Q: What does r2SCAN + spin-orbit coupling give for CB electrons in monoclinic Sr2Ge3O8 [C2/m]?
A: The maximum S²σ/τ at 300 K is 2.6 ×10¹⁰ W/(m K² s), the maximum S²σ/τ at 600 K is 7.2 ×10¹⁰ W/(m K² s) and the maximum S²σ/τ at 900 K is 13 ×10¹⁰ W/(m K² s).

Task: estimate the PBEsol+D3(BJ) result for triclinic H2InCl5 [P1].
Answer: calculated Eg (direct) 3.546 eV